r2SCAN gives CaPt₄Si₂ [P4₂/mnm] a cell volume V (Z = 2) of 229.3 Å³.
PBEsol predicts that Cd2SeTe [R3m] (remark: doubtful) has a cell volume V (hexagonal axes) of 373.9 Å³ and a number of formula units Z of 3.
PET-MAD-S 1.6 (machine-learned potential) gives Tl₂ClBr [P4mm] a cell volume V of 362.6 Å³ and a number of atoms in the cell of 12.
r2SCAN predicts that MoNi₉In₂ [P4/mmm] has a cell volume V (Z = 1) of 146.8 Å³.
r2SCAN predicts that Hf₅Re₁₂Os₁₂ [I4̄3m] has a cell volume V of 899.6 Å³ and a number of atoms in the cell of 58.
PBEsol predicts that Ta2ZrTiN4 [P3m1] has a cell volume V of 83.77 Å³, a number of formula units Z of 1 and a volume per atom of 10.47 Å³.
r2SCAN+rVV10 gives LiTlTe [F4̄3m] a cell volume V of 330.5 Å³, a number of formula units Z of 4 and a volume per atom of 27.54 Å³.
PBEsol predicts that cubic perovskite KMnF3 [Pm-3m] has a cell volume V of 72.00 Å³ and a number of atoms in the cell of 5.
r2SCAN gives BiAs₃Se₂Te₄ [Imm2] a cell volume V of 546.5 Å³, a number of formula units Z of 2 and a volume per atom of 27.33 Å³.
PBEsol predicts that Zn₂Hg₂SeS₂Te [Pm] has a cell volume V (8 atoms) of 200.2 Å³.
CHGNet 0.3.0 (machine-learned potential) gives Hf₄C₃N [Pm3̄m] a cell volume V (8 atoms) of 98.57 Å³.
PBEsol gives Rh₄Co₆NiRu [P1̄] a cell volume V (12 atoms) of 142.1 Å³.